{"formula": "MnFe5Tl4", "sg": "P4/mmm", "xc": "PBEsol+DMFT", "largest screened d-shell local moment in the paramagnetic phase [Bohr magnetons]": 2.743, "largest equal-time local magnetic moment of any d shell [Bohr magnetons]": 3.127}
{"formula": "orthorhombic dititanium nitride", "sg": "#63", "xc": "PBEsol+DMFT", "largest screened d-shell local moment in the paramagnetic phase [Bohr magnetons]": 0.093, "largest equal-time local magnetic moment of any d shell [Bohr magnetons]": 1.566, "m*/m_band": 1.187}
{"formula": "monoclinic Zr3V2Se10", "sg": "#12", "xc": "PBEsol+DMFT", "largest screened d-shell local moment in the paramagnetic phase [Bohr magnetons]": 1.194, "largest equal-time local magnetic moment of any d shell [Bohr magnetons]": 2.043, "m*/m_band": 2.126}
{"formula": "trigonal CoAu3In4", "sg": "#164", "xc": "PBEsol+DMFT", "largest screened d-shell local moment in the paramagnetic phase [Bohr magnetons]": 0.351, "largest equal-time local magnetic moment of any d shell [Bohr magnetons]": 1.437, "m*/m_band": 1.295}
{"formula": "orthorhombic NiPd5", "sg": "#65", "xc": "PBEsol+DMFT", "largest screened d-shell local moment in the paramagnetic phase [Bohr magnetons]": 0.838, "largest equal-time local magnetic moment of any d shell [Bohr magnetons]": 1.054}
{"formula": "hexagonal Mn2Ga2S5", "sg": "#194", "xc": "PBEsol+DMFT", "remark": "not the ground state", "largest screened d-shell local moment in the paramagnetic phase [Bohr magnetons]": 4.498, "largest equal-time local magnetic moment of any d shell [Bohr magnetons]": 4.542}
{"formula": "TaW2Mo5", "sg": "P42/mmc", "xc": "PBEsol+DMFT", "largest screened d-shell local moment in the paramagnetic phase [Bohr magnetons]": 0.000, "largest equal-time local magnetic moment of any d shell [Bohr magnetons]": 1.748, "m*/m_band": 1.070}
{"formula": "hexagonal VPt2Ga", "sg": "#194", "xc": "PBEsol+DMFT", "largest screened d-shell local moment in the paramagnetic phase [Bohr magnetons]": 0.997, "largest equal-time local magnetic moment of any d shell [Bohr magnetons]": 2.165, "m*/m_band": 1.789}
{"formula": "monoclinic Rh2PtAl4", "sg": "#12", "xc": "PBEsol+DMFT", "largest screened d-shell local moment in the paramagnetic phase [Bohr magnetons]": 0.000, "largest equal-time local magnetic moment of any d shell [Bohr magnetons]": 1.090, "m*/m_band": 1.029}
{"formula": "MnTl12", "sg": "Im-3", "xc": "PBEsol+DMFT", "largest screened d-shell local moment in the paramagnetic phase [Bohr magnetons]": 3.944, "largest equal-time local magnetic moment of any d shell [Bohr magnetons]": 4.013}
{"formula": "rhombohedral BaPd2Ga", "sg": "#166", "case": "biaxial ε∥ = -1.5%, (0001) plane", "xc": "PBEsol+DMFT", "largest screened d-shell local moment in the paramagnetic phase [Bohr magnetons]": 0.004, "largest equal-time local magnetic moment of any d shell [Bohr magnetons]": 0.604, "m*/m_band": 1.006}
{"formula": "tetragonal Ru2Ir9Co", "sg": "#123", "case": "biaxial ε∥ = -1.2%, (001) plane", "xc": "PBEsol+DMFT", "largest screened d-shell local moment in the paramagnetic phase [Bohr magnetons]": 0.321, "largest equal-time local magnetic moment of any d shell [Bohr magnetons]": 1.555, "m*/m_band": 1.122}
{"formula": "cubic PtRuAl2", "sg": "#225", "case": "at the lattice parameters of PtNiAl2", "xc": "PBEsol+DMFT", "largest screened d-shell local moment in the paramagnetic phase [Bohr magnetons]": 0.075, "largest equal-time local magnetic moment of any d shell [Bohr magnetons]": 1.341, "m*/m_band": 1.097}
{"formula": "tetragonal Rh5NiAl4", "sg": "#123", "xc": "PBEsol+DMFT", "largest screened d-shell local moment in the paramagnetic phase [Bohr magnetons]": 0.685, "largest equal-time local magnetic moment of any d shell [Bohr magnetons]": 1.160}
{"formula": "Pd2PtSn", "sg": "P4/mmm", "xc": "PBEsol+DMFT", "largest screened d-shell local moment in the paramagnetic phase [Bohr magnetons]": 0.013, "largest equal-time local magnetic moment of any d shell [Bohr magnetons]": 0.705, "m*/m_band": 1.035}
{"formula": "tetragonal FeRh5Pt4", "sg": "#123", "xc": "PBEsol+DMFT", "remark": "not the ground state", "largest screened d-shell local moment in the paramagnetic phase [Bohr magnetons]": 2.169, "largest equal-time local magnetic moment of any d shell [Bohr magnetons]": 2.610}
{"formula": "tetragonal MgNbPt2", "sg": "#123", "xc": "PBEsol+DMFT", "largest screened d-shell local moment in the paramagnetic phase [Bohr magnetons]": 0.107, "largest equal-time local magnetic moment of any d shell [Bohr magnetons]": 1.731, "m*/m_band": 1.075}
{"formula": "tetragonal Ir2NiO6", "sg": "#136", "case": "(0 0 1) face, 13.9 Å thick", "xc": "PBEsol+DMFT", "largest screened d-shell local moment in the paramagnetic phase [Bohr magnetons]": 1.812, "largest equal-time local magnetic moment of any d shell [Bohr magnetons]": 1.880}